First-principles data

Q: What does DFT (PBEsol) give for Au2InGaTe4 in I-42m?
A: The conventional cell volume (16 atoms) is 497.5 Å³.

Q: What does rSCAN give for δ-ZrH2 in Fm-3m?
A: The unit cell volume is 109.7 Å³ and the number of formula units Z is 4.

Q: What does DFT (r2SCAN) give for TaCdCu intermetallic in P4/nmm?
A: The conventional cell volume (Z = 2) is 100.2 Å³.

Task: estimate the PET-MAD-S 1.6 (machine-learned potential) result for titanium tantalum molybdenum silicide (Ti₂TaMoSi₄) in Pmm2.
Answer: unit-cell volume 118.4 Å³, number of formula units Z 1 and volume per atom 14.79 Å³

Task: estimate the DFT (r2SCAN) result for Mg₆Pt₅Ag intermetallic in P2/m.
Answer: unit cell volume (12 atoms) 189.7 Å³

Q: What does DFT (r2SCAN) give for strontium vanadium molybdenum oxide (Sr₂VMoO₆) in P4/mmm?
A: The unit cell volume is 120.1 Å³ and the number of atoms in the cell is 10.

Q: What does PBEsol+U give for DyPtPb in F-43m (remark: not the ground state; doubtful: the cells may be in different spin or electronic states, so their differences needn't come from the stated change)?
A: The volume of the unit cell (12 atoms) is 305.0 Å³.

Q: What does DFT (PBEsol) give for ZrNbN2 in R-3m?
A: The cell volume (hexagonal axes, 12 atoms) is 133.2 Å³.

Q: What does DFT (r2SCAN) give for sodium chromium fluoride (NaCrF₃) in Cc?
A: The volume of the conventional unit cell is 262.2 Å³, the number of atoms in the cell is 20 and the volume per atom is 13.11 Å³.

Q: What does DFT-LDA give for GaKGeSeS₃ in P1?
A: The unit-cell volume is 180.3 Å³ and the number of formula units Z is 1.

Task: estimate the DFT (r2SCAN) result for ordered Cd₀.₅Hg₀.₅Se in P4/mmm.
Answer: unit-cell volume 93.72 Å³, number of atoms in the cell 4 and volume per atom 23.43 Å³

Q: What does r²SCAN+U give for VSiF₆ in P3̄1c?
A: The cell volume V is 176.3 Å³ and the number of formula units Z is 2.

Q: What does DFT (PBEsol) give for Mn₃Fe₉NiPt₂ intermetallic in Cm (remark: doubtful)?
A: The unit cell volume is 345.5 Å³ and the number of atoms in the cell is 30.

Task: estimate the DFT (PBE) result for tetragonal SrZrO3 in I4/mcm.
Answer: unit cell volume (Z = 4) 282.4 Å³

Q: What does PET-OMAD-S (machine-learned potential) give for ordered Ta₀.₅Nb₀.₅C in P6̄?
A: The unit cell volume (12 atoms) is 143.8 Å³.

Task: estimate the DFT (r2SCAN) result for CaPbO2S in P4mm.
Answer: conventional cell volume (Z = 1) 93.75 Å³

Task: estimate the SevenNet-l3i5 (machine-learned potential) result for titanium cobalt nickel silicide (Ti₂Co₃NiSi₄) in C222.
Answer: unit cell volume 255.6 Å³, number of atoms in the cell 20 and volume per atom 12.78 Å³

Task: estimate the HSEsol result for cubic aluminum nitride in F4̄3m.
Answer: cell volume 82.24 Å³ and number of formula units Z 4

Task: estimate the HSE12s result for strontium palladium fluoride (SrPdF₆) in Fm3̄m.
Answer: cell volume 628.1 Å³ and number of atoms in the cell 32

Q: What does DFT (r2SCAN) give for BaBi₂ intermetallic in P2₁/m?
A: The unit cell volume (6 atoms) is 230.9 Å³.

Task: estimate the DFT (r2SCAN) result for MnLaSbO in P4/nmm.
Answer: unit-cell volume (Z = 2) 173.3 Å³

Q: What does DFT (PBEsol) give for Al2PAs in Pmm2?
A: The unit-cell volume is 260.1 Å³ and the number of atoms in the cell is 12.

Q: What does DFT (r2SCAN) give for ordered BeGe₀.₅Si₀.₅N₂ in Pmc2₁?
A: The cell volume V is 280.0 Å³, the number of atoms in the cell is 32 and the volume per atom is 8.750 Å³.

Q: What does SCAN+rVV10 give for RhLi₂O₂F in P3̄m1?
A: The volume of the conventional unit cell (6 atoms) is 53.44 Å³ and the volume per atom is 8.906 Å³.